DFT results

Crystal	Symmetry	System	Functional	HSE06 energy gap E<sub>g</sub> of the underlying band structure [eV]
SiSn<sub>2</sub>Te<sub>6</sub>	C2/c, No. 15	temperature: 600, bands: hse06, carriers: holes, doping: 19	r2SCAN's bands fitted to HSE06's (without spin-orbit coupling)	1.17